{"formula": "LiCa2SbO", "sg": "P4/mmm", "xc": "HSE06 with spin-orbit coupling where it matters, averaged at 300 K, over all directions", "mean hole mass in HSE06 [mₑ]": 0.17}
{"formula": "CrPS4", "case": "ultrathin sheet", "xc": "DFT-HSE06", "largest spin moment on one atom [μB]": 3.028}
{"formula": "Ti2Ag", "sg": "No. 139", "case": "platinum incorporated on the titanium sublattice (PtTi), sublattice concentration 1/18", "xc": "r2SCAN+rVV10", "substitution energy [eV]": -0.93}
{"formula": "Pb2Sn2ZnTe5", "sg": "No. 156", "xc": "DFT-PBEsol", "lowest optical phonon at the zone centre (negative if imaginary) [cm⁻¹]": 24.16}
{"formula": "La2YScO6", "sg": "P21/c", "case": "+1.6% biaxial strain in the (001) plane", "xc": "MACE-MPA-0+D3(BJ) (machine-learned potential)", "volume [Å³/atom]": 14.5}
{"formula": "TiCr2Pd9", "sg": "No. 123", "xc": "DFT-r2SCAN", "density of states within about 0.4 eV of the Fermi level [states/eV per atom]": 0.930, "spin polarisation near the Fermi level [%]": 37.09, "shear modulus (Hill average) [GPa]": 68.13, "Young's modulus (Hill average) [GPa]": 180.5, "elastic constant C11 [GPa]": 225.6, "elastic constant C12 [GPa]": 148.4}
{"formula": "LaAg2Sn2", "sg": "I4/mmm", "case": "neutral Sn vacancy, 25-atom cell, from the pure elements", "xc": "DFT-PBEsol", "formation energy [eV]": 1.29}
{"formula": "ScMnNiSi2", "sg": "No. 119", "xc": "DFT-r2SCAN", "states at the Fermi level per eV per atom of its element (Sc 3d)": 0.43, "states at the Fermi level per eV per atom of its element (Mn 3d)": 0.73, "states at the Fermi level per eV per atom of its element (Ni 3d)": 0.53, "states at the Fermi level per eV per atom of its element (Si 3p)": 0.19}